Simulation summary

LuCoC2 (Amm2, No. 38) by r²SCAN -> total spin moment 0.00 μB/formula unit
MnAgCuAl (F-43m, No. 216) by GGA-PBEsol (remark: another spin order may be lower) -> total spin moment per formula unit 3.61 μB
RbNiF3 (Pm-3m, No. 221) by PBEsol+U -> net magnetic moment 0.00 μB per formula unit
NaSbMn2O6 (P4mm, No. 99) by PBE+U (remark: another spin order may be lower) -> total magnetic moment 6.04 μB/formula unit
ThTaN3 (Pnma, No. 62) by r²SCAN -> total magnetic moment 0.00 μB/formula unit
Zr8N5 (P-4m2, No. 115) by r²SCAN -> net magnetic moment 0.00 μB/formula unit
Cu4O (C2/c) by r²SCAN -> total magnetic moment 0.00 μB per formula unit
AgCu2Co2 (R3m, No. 160) by vdW-DF-cx (remark: another spin order may be lower) -> magnetic moment 3.24 μB/formula unit
InAsO4 (P2/c, No. 13) by r2SCAN+rVV10 -> magnetic moment 0.00 μB/formula unit
LaInO (P4/nmm, No. 129) by HSE -> total spin moment per formula unit 0.00 μB
orthorhombic LaYO3 (Pnma) by r²SCAN -> total magnetic moment 0.00 μB/formula unit
CuMgAuSiTe4 (I-4, No. 82) by HSE06+D3 -> total moment μ_tot 0.00 μB per formula unit
NiHf2O5 (I4/m) by GGA-PBE -> magnetic moment 0.00 μB/formula unit
LaAuSi (I41md, No. 109) by r²SCAN -> total spin moment 0.00 μB/formula unit
Tl3LuNb2O8 (P-3m1, No. 164) by r2SCAN+rVV10 -> magnetic moment 0.00 μB/formula unit
BiMn2GaS6 (P21/m, No. 11) by r²SCAN -> magnetic moment 0.00 μB per formula unit